Simulation summary

DFT-r2SCAN predicts that Mn6NiPdN2 in No. 123 has a Bader partial charge averaged over Mn sites of 0.85 e, a Bader partial charge averaged over Ni sites of -0.73 e, a Bader partial charge averaged over Pd sites of -1.07 e and a Bader partial charge averaged over N sites of -1.65 e.
r2SCAN+rVV10 predicts that Na2BaAs4 in No. 15 has a Bader partial charge averaged over Na sites of 0.83 e, a Bader partial charge averaged over Ba sites of 1.33 e and a Bader partial charge averaged over As sites of -0.75 e.
DFT-r2SCAN gives AgAl3 in No. 166 a Bader partial charge averaged over Ag sites of -0.61 e and a Bader partial charge averaged over Al sites of 0.20 e.
r2SCAN+U+rVV10 gives C5H6MnN2O6 in No. 14 a Bader partial charge averaged over Mn sites of 1.61 e, a Bader partial charge averaged over C sites of 0.90 e, a Bader partial charge averaged over O sites of -1.29 e, a Bader partial charge averaged over N sites of -0.79 e and a Bader partial charge averaged over H sites of 0.54 e.
r2SCAN+rVV10 gives TlIn2Br2Cl in I4/mmm a Bader partial charge averaged over Tl sites of 0.71 e, a Bader partial charge averaged over In sites of 0.73 e, a Bader partial charge averaged over Br sites of -0.71 e and a Bader partial charge averaged over Cl sites of -0.75 e.
DFT-r2SCAN gives La3Rh4Al2 in No. 12 a Bader partial charge averaged over La sites of 1.38 e, a Bader partial charge averaged over Rh sites of -1.73 e and a Bader partial charge averaged over Al sites of 1.41 e.
r2SCAN+rVV10 gives Ca2PbSnCl8 in P2/m a Bader partial charge averaged over Ca sites of 1.61 e, a Bader partial charge averaged over Pb sites of 1.36 e, a Bader partial charge averaged over Sn sites of 1.38 e and a Bader partial charge averaged over Cl sites of -0.75 e.
DFT-r2SCAN predicts that La2P4O13 (lanthanum tetraphosphate) in No. 20 has a Bader partial charge averaged over La sites of 2.35 e, a Bader partial charge averaged over P sites of 3.89 e and a Bader partial charge averaged over O sites of -1.56 e.
r2SCAN+rVV10 predicts that NaSrBiSe3 in No. 11 has a Bader partial charge averaged over Na sites of 0.86 e, a Bader partial charge averaged over Sr sites of 1.49 e, a Bader partial charge averaged over Bi sites of 1.18 e and a Bader partial charge averaged over Se sites of -1.17 e.
r2SCAN+rVV10 gives FrRbH2 in No. 123 a Bader partial charge averaged over Fr sites of 0.74 e, a Bader partial charge averaged over Rb sites of 0.79 e and a Bader partial charge averaged over H sites of -0.77 e.
DFT-r2SCAN predicts that MgHf in No. 129 has a Bader partial charge averaged over Mg sites of 0.70 e and a Bader partial charge averaged over Hf sites of -0.61 e.
r2SCAN+U gives BaGaUO5 in C2/c a Bader partial charge averaged over Ba sites of 1.63 e, a Bader partial charge averaged over Ga sites of 1.92 e, a Bader partial charge averaged over U sites of 2.86 e and a Bader partial charge averaged over O sites of -1.28 e.
DFT-r2SCAN gives Ba2Sr2Ca in No. 71 a Bader partial charge averaged over Ba sites of 0.21 e, a Bader partial charge averaged over Sr sites of -0.03 e and a Bader partial charge averaged over Ca sites of -0.37 e.
DFT-r2SCAN gives Rb3NiH5 in No. 127 a Bader partial charge averaged over Rb sites of 0.79 e, a Bader partial charge averaged over Ni sites of 0.21 e and a Bader partial charge averaged over H sites of -0.52 e.
DFT-r2SCAN gives PuNi3-type NdIr3 a Bader partial charge averaged over Nd sites of 1.64 e and a Bader partial charge averaged over Ir sites of -0.55 e.
DFT-r2SCAN predicts that CoPd2Ag in No. 166 has a Bader partial charge averaged over Co sites of 0.42 e, a Bader partial charge averaged over Pd sites of -0.25 e and a Bader partial charge averaged over Ag sites of 0.07 e.